Calculated properties

compound & symmetry & case & method & remark & result \\
\hline
ordered Hf$_2$CoAs$_{0.5}$P$_{0.5}$ & Pm & - & r²SCAN & - & lightness in the CIE L*a*b* color space 73; redness (a*) 1; colour coordinate b* 2; chroma (C*$_{ab}$) 2 \\
Zn$_6$Ba$_3$Si$_4$TeO$_{20}$ & C2/m & (010) surface, outermost layer a half layer of O, subsurface Ba$_3$TeO$_4$, from the bulk band edges & r²SCAN & - & surface electron affinity χ 2.0 eV \\
Y$_2$CaO$_4$ & Pnma & - & r²SCAN & - & Ca root mean square displacement (1D RMSD) at 298 K 0.093 Å; Y root mean square displacement (1D RMSD) at 298 K 0.066 Å; O root mean square displacement (1D RMSD) at 298 K 0.084 Å \\
RhZrB$_4$ & Pbam & - & r²SCAN & - & density of states at the Fermi energy 0.30 per eV per atom \\
Nb2CuAs & P21/m & - & r²SCAN & - & ε′(633 nm) 4.6; imaginary part of the relative permittivity at 633 nm 23 \\
MoMgO$_4$ & P2/c & - & r²SCAN & - & band gap pressure coefficient -12.7 meV/GPa; calculated volume deformation potential of the band gap a$_V$ 1.60 eV; calculated change in the smallest direct energy gap per unit volumetric strain -1.09 eV; hydrostatic bulk modulus 126 GPa \\
amorphous Si64N18C10H8 at 2.535 g/cm³ & - & - & r²SCAN+rVV10 & a learned potential made the glass; this method failed its lab check; its conductivities tend to be low & vibrational thermal conductivity at 600 K in the Allen–Feldman model 0.917 W m-1 K-1 \\
AlCa$_3$O$_4$F & I4/mcm & with the lattice vectors of Sr$_3$AlO$_4$F & PBEsol & without LO-TO splitting & maximum zone-center phonon frequency (no LO-TO splitting) 684 cm-1 \\
fibrous red P & P-1 & electrons & r²SCAN+SOC & - & S at carrier concentration 1e+18 cm⁻³ and T = 900 K -735 μV/K; S at carrier concentration 1e+19 cm⁻³ and T = 900 K -536 μV/K; S at carrier concentration 1e+20 cm⁻³ and T = 900 K -338 μV/K; S at carrier concentration 1e+21 cm⁻³ and T = 900 K -144 μV/K \\
Ga$_4$Co$_3$Mn & P4/mmm & uniaxial strain ε = +3% along [001] & optB86b-vdW & - & average volume per atom 12 A^3/atom \\
ordered HfS$_{0.5}$Se$_{1.25}$Te$_{0.25}$ & P3m1 & - & rVV10 & - & N(E) within ~0.4 eV of E$_F$ 0.203 states/eV per atom; G$_{VRH}$ 22.48 GPa; modulus of elasticity (Hill average) 55.69 GPa; single-crystal elastic constant C11 109.8 GPa; single-crystal elastic constant C12 23.13 GPa; single-crystal elastic constant C13 11.54 GPa \\
TbTe$_3$ & Cmcm & - & r²SCAN+rVV10 & - & Tb 5d orbital occupancy per atom 2.1; Te 5s orbital occupancy per atom 1.8; occupied Te 5s band center relative to the Fermi level -11.16 eV; Te 5p orbital occupancy per atom 4.2; occupied Te 5p band center relative to the Fermi level -2.79 eV \\
Pd$_6$MgAs$_4$ & P$\bar{6}$m2 & - & r²SCAN & - & K$_0$ 136 GPa \\
YCuO3 & Pnma & - & r²SCAN+U & - & K$_0$ 141 GPa \\
CdSiP$_2$ & I$\bar{4}$2d & point defect $\mathrm{V_{P}}$ & HSE06 & further charges may be stable & ZPL energy for hole capture by the -1 charge state 1.03 eV; reorganisation energy λ for hole capture by a centre of charge -1 0.22 eV; ⟨ħω⟩ (h⁺ capture, initial q = -1) 33 meV; lower limit of the Huang-Rhys parameter for hole capture at q = -1 6.4; ΔE$_b$ (classical, nonradiative hole capture, q = -1) 0.76 eV; vertical emission energy for radiative hole capture by the -1 state 0.81 eV \\
BiCuS$_2$(001)/GaAs(100) & - & - & r²SCAN+rVV10 & - & W$_{sep}$ 0.534 J/m^2; minimum distance across the interface d$_{min}$ 2.33 Å; interface dipole -0.0386 eV \\
Ca2Pt4AuGa3 & P-4m2 & - & r²SCAN & - & electronic density of states N(E$_F$) with SO coupling 0.38 per eV per atom \\
CrGeON & Pmc2$_1$ & - & r²SCAN shifted to the HSE06 gap & - & calculated absorption onset relative to the band gap 0.38 eV; energy at which direct absorption first reaches 10 per micrometre 1.73 eV; direct absorption coefficient at 589 nm 34 per μm; maximum theoretical PV efficiency for a 0.5-micrometer-thick absorber (direct absorption only) 20.7 % \\
RbSb(CO3)2 & C2/c & - & r²SCAN & - & hole effective mass at 2° from the a axis 2.4 m_0; hole effective mass along b 3.3 m_0; effective mass of holes at 2° to the ab-plane normal 24 m_0 \\
Co2(PO4)(OH) & Pnnm & - & r²SCAN+U shifted to the HSE06 gap & - & refractive index along the a axis at 589 nm 1.70; refractive index for 589 nm light polarised parallel to the b-axis 1.72; refractive index for 589 nm light polarised parallel to the c-axis 1.72 \\
Cu$_3$Ag$_2$Ir & P2/m & - & r²SCAN+rVV10 & - & calculated band gap 0.0 eV \\
AuZn(110)/rhombohedral BaTiO$_3$(11$\bar{2}$0) & - & - & r²SCAN+rVV10 with HSE06 band edges & this method failed a lab check: a barrier's change between two metals on one substrate & Schottky barrier Φ$_n$ 0.272 eV; Schottky barrier Φ$_p$ 3.39 eV \\
YLaSb$_2$ & R$\bar{3}$m & - & r²SCAN+rVV10 & - & main component V$_{zz}$ of the EFG tensor at Sb 0.05 ×10²¹ V/m²; Sb quadrupolar asymmetry parameter η$_Q$ 0.00; magnitude of C$_Q$(Sb) 0.666 MHz; maximum antimony nuclear quadrupole resonance (NQR) frequency 0.200 MHz \\
RhNi$_2$Zr & P4/mmm & - & r²SCAN+SOC & - & Ni orbital moment for magnetization along the c axis 0.023 μB; Rh orbital moment for magnetization along the c axis 0.010 μB; local orbital moment on Ni for spin quantisation along the a axis 0.021 μB \\